Simulation summary

Ti2NbSb (Ama2) by r2SCAN => volume of the conventional unit cell (Z = 4) 288.2 Å³
NaLuMg6S8 (P-3m1) by HSE06 => unit cell volume 361.6 Å³, number of atoms in the cell 16
NbO2 (I41/a) by PBE => unit cell volume (48 atoms) 570.1 Å³, volume per atom 11.88 Å³
Mg$_{7}$CdO$_{8}$ (#166) by MACE-MPA-0 (machine-learned potential) => volume of the unit cell (hexagonal axes) 486.0 Å³, number of formula units Z 3
Cr3S4-type tricobalt tetraselenide by r2SCAN => volume of the conventional unit cell (14 atoms) 235.1 Å³
SiSb$_{4}$Se$_{7}$ (#164) by BEEF-vdW => unit cell volume 340.0 Å³, number of atoms in the cell 12
BaSrAgBi (#216) by PBEsol+D3 => unit cell volume 525.4 Å³, number of atoms in the cell 16
Ho$_{5}$SiS$_{5}$ (#8) by r2SCAN => unit cell volume 513.0 Å³, number of atoms in the cell 22, volume per atom 23.32 Å³